1. BaHCl (space group P4/nmm): vdW-DF-cx unit cell volume (6 atoms) 134.5 Å³